Computed values

Task: estimate the DFT (r2SCAN) result for SrAlSi (space group P63/mmc).
Answer: intensity reflection coefficient at 450 nm 39 %, intensity reflection coefficient at 550 nm 38 %, intensity reflection coefficient at 633 nm 29 % and intensity reflection coefficient at 650 nm 27 %

Task: estimate the DFT (r2SCAN) result for Ti4BC3 (space group Pm-3m).
Answer: E_form -0.81 eV per atom

Q: What does r2SCAN+U give for monoclinic ferric arsenate?
A: The percentage lattice strain Δa/a at 1% volume dilatation is 0.29, the Δb/b (%) per 1% ΔV/V is 0.31 and the per cent change in c-axis length for a unit-cell volume change of 1 per cent is 0.23.

Q: What does HSE06 + SOC give for Mg6Ge2Si (space group Immm)?
A: The intrinsic charge-carrier density (ni, 300 K) is 1.6e+15 cm⁻³, the intrinsic charge-carrier density (ni, 600 K) is 5.3e+17 cm⁻³ and the intrinsic charge-carrier density (ni, 900 K) is 5e+18 cm⁻³.

Q: What does HSE06+BSE give for bismuth trifluoride (BiF3) (space group P63/mmc)?
A: The EB of the lowest-lying direct exciton is 0.780 eV, the optical gap (lowest bright exciton) is 6.025 eV, the E_onset (α = 10 μm⁻¹) is 5.800 eV, the optical reflectance for 589 nm light is 12.11 % and the refractive index at a wavelength of 589 nm is 2.067.
In the lab, BiF3 (phase not stated) shows a refractive index of 1.74 (at 589 nm).

Task: estimate the DFT-PBEsol result for a neutral Cl vacancy in CsScCdCl6 (space group P312) (27-atom cell, from the pure elements).
Answer: formation energy 3.62 eV

Task: estimate the HSE06 + SOC result for conduction-band electrons in CuScSeS (space group C2/m).
Answer: Seebeck coefficient at 600 K and a carrier concentration of 1e+18 cm⁻³ -679 uV/K, Seebeck coefficient at 600 K and a carrier concentration of 1e+19 cm⁻³ -481 uV/K, Seebeck coefficient at 600 K and a carrier concentration of 1e+20 cm⁻³ -284 uV/K and Seebeck coefficient at 600 K and a carrier concentration of 1e+21 cm⁻³ -113 uV/K

Task: estimate the DFT (r2SCAN) result for Sr2Ca7 (space group P-62m).
Answer: smallest calcium–calcium separation d_min 3.85 angstrom and shortest Sr–Ca bond length 3.85 angstrom

Task: estimate the DFT (r2SCAN) result for parkerite-type Ni3Bi2Se2.
Answer: Ni 3d contribution to N(EF) in states per eV per Ni atom 0.31, Bi 6s contribution to N(EF) in states per eV per Bi atom 0.013, Bi 6p contribution to N(EF) in states per eV per Bi atom 0.36 and Se 4p contribution to N(EF) in states per eV per Se atom 0.18

Task: estimate the hybrid DFT (HSE06) result for a Ge interstitial in barium tetragermanate (BaGe4O9) (space group P321) (remark: further charges may be stable).
Answer: trap level Et − Ev (+2/+4) 2.47 eV, trap depth Ec − Et (+2/+4) 2.72 eV, trap level Et − Ev (0/+2) 4.14 eV and trap depth Ec − Et (0/+2) 1.06 eV

Task: estimate the hybrid DFT (HSE06) result for a neutral N interstitial in Y8GeAs3Te3 (space group R-3m) (30-atom cell, from the pure elements) (remark: doubtful: it includes the strain energy of another functional's geometry).
Answer: formation energy -1.51 eV

Q: What does r2SCAN+U give for tavorite lithium iron hydroxyphosphate?
A: The largest on-site spin moment (sphere-integrated) is 4.08 μ_B.

Task: estimate the DFT (r2SCAN) result for Mn6Sn2CN (space group P4/mmm).
Answer: largest on-site spin moment (sphere-integrated) 3.34 μ_B, mean spin splitting ⟨ΔEs⟩ of the filled bands (topmost 1 eV) 0.404 eV, avg. spin splitting (CBM to CBM + 1 eV) 0.15 eV, highest degree of spin polarisation of an electric current 24 % and energy of the lowest competing magnetic order relative to the lowest altermagnetic order 24 meV per magnetic atom

Q: What does hybrid DFT (HSE06) give for half-Heusler lithium zinc arsenide (space group F-43m)?
A: The theoretical minimum direct energy gap is 1.59 eV and the theoretical Eg (with SOC) is 1.50 eV.
Measurements on it find a band gap of 1.51 eV.

Task: estimate the hybrid DFT (HSE06) result for Al on Mg's site next to N on O's site in MgO (space group Fm-3m) (remark: shallow levels aren't counted).
Answer: lowest stable charge state q_min 0 e

Task: estimate the SevenNet-l3i5 (machine-learned potential) result for Ba2SrRuSe6 (space group I4/m).
Answer: volume per atom 29.5 A^3/atom

Task: estimate the DFT (r2SCAN) result for InGaMoO6 (space group P42nm).
Answer: bulk modulus divided by modulus of rigidity 2.45, P-wave velocity VP 7.12 km/s, shear wave velocity 3.66 km/s, average elastic wave velocity vm 4.10 km/s, Debye temperature (ΘD) 545 K and amorphous limit of the lattice thermal conductivity 1.6 W/m·K

Q: What does DFT (r2SCAN) give for FeNi3P2 (space group Ibam)?
A: The 3d-projected electron count per Fe site in the occupied bands is 7.1, the barycentre of the filled part of the Fe 3d band referenced to the Fermi energy is -2.15 eV, the 3d-projected electron count per Ni site in the occupied bands is 8.9, the barycentre of the filled part of the Ni 3d band referenced to the Fermi energy is -2.32 eV, the 3p-projected electron count per P site in the occupied bands is 3.7 and the barycentre of the filled part of the P 3p band referenced to the Fermi energy is -5.63 eV.

Task: estimate the rev-vdW-DF2 result for Y2Au2Zn (space group Cmmm).
Answer: mean density of states in a window of roughly ±0.2 eV centred on EF 0.764 states/eV per atom

Task: estimate the DFT (r2SCAN) result for NiPd3Si4 (space group P21/m).
Answer: shear modulus μ 70.1 GPa, modulus of elasticity in tension 184 GPa, Poisson ratio 0.32, theoretical density 7.22 g/cc, bulk modulus (K) 167 GPa and elastic anisotropy index Aᵁ 1.2

Q: What does DFT (r2SCAN) give for Ra2LaPaO6 (space group C2/m)?
A: The mh at 9° to [001] is 1.0 m0, the b-axis hole mass mh,b is 1.1 m0 and the hole effective mass at 9° from the a* axis is 2.7 m0.

Task: estimate the DFT (r2SCAN) result for YSn3 (space group Cmcm).
Answer: imaginary part of the interband dielectric function at 0.5 eV 74, imaginary part of the interband dielectric function at 0.75 eV 48, imaginary part of the interband dielectric function at 1 eV 44, imaginary part of the interband dielectric function at 1.25 eV 42, imaginary part of the interband dielectric function at 1.5 eV 35 and imaginary part of the interband dielectric function at 2 eV 22

Q: What does DFT (r2SCAN) give for Si at infinite dilution in V2IrB2 (space group Pnnm) (remark: it replaces Ir; with a chemical potential of -0.35 eV for the replaced atom)?
A: The enthalpy of dissolution of the solute from its elemental form is 0.10 eV.

Q: What does DFT (r2SCAN) give for a neutral C-site vacancy in Nb3AlC2 (space group P63/mmc) (at the C-rich extreme)?
A: The formation energy is 1.47 eV.

Task: estimate the hybrid DFT (HSE06) result for ZrNi2Si2 (space group I4/mmm) (biaxially strained by -2.25% in the (110) plane, cell otherwise fixed).
Answer: mean density of states in a window of roughly ±0.2 eV centred on EF 0.346 states/eV per atom, elastic strain energy 19.76 meV per atom and ⟨σ∥⟩ (tension positive) -11.09 GPa

Q: What does DFT (r2SCAN) give for Zr3Ni4Bi2Sb2 (space group I-42m)?
A: The volume per atom is 20.8 A^3/atom.

Q: What does DFT (r2SCAN) give for ScRu2B3 (space group Cmcm)?
A: The spectral width of the hyperbolic region is 0.04 eV, the chroma is 2, the CIELAB L* is 78, the redness (a*) is -2, the color coordinate b* is 0.0 and the smallest eigenvalue of the plasma frequency tensor is 1.62 eV.

Task: estimate the DFT (r2SCAN) result for sodium calcium pyrophosphate (Na2CaP2O7) (space group P-1).
Answer: vibrational contribution to the free energy at 50 K 83 meV per atom, vibrational contribution to the free energy at 100 K 81 meV per atom, vibrational contribution to the free energy at 200 K 71 meV per atom, vibrational contribution to the free energy at 298 K 55 meV per atom, vibrational contribution to the free energy at 600 K -29 meV per atom and vibrational contribution to the free energy at 1000 K -192 meV per atom

Task: estimate the DFT (r2SCAN) result for amorphous molybdenum-copper-aluminum alloy (42 at.% Mo, 36 at.% Cu and 22 at.% Al) (remark: a learned potential made the glass; the alloy has partly unmixed; not converged).
Answer: absolute thermoelectric power at 300 K 1.0 uV/K

Task: estimate the DFT (LDA) result for C2H8MgN2O4Te2 (space group P21/c) (under 8 GPa).
Answer: theoretical minimum direct energy gap 2.170 eV

Task: estimate the r2SCAN+rVV10 result for Sc2SnO5 (space group P-1).
Answer: volume per atom 11.6 A^3/atom

Task: estimate the DFT (r2SCAN) result for TbMnGe (space group Pnma).
Answer: EFG tensor eigenvalue Vzz for Mn -1.80 ×10²¹ V/m², η of the EFG at Mn 0.77, magnitude of e²qQ/h at the Mn site 14.3 MHz, highest ν_NQR(Mn) 3.94 MHz, EFG tensor eigenvalue Vzz for Ge 5.64 ×10²¹ V/m² and η of the EFG at Ge 0.21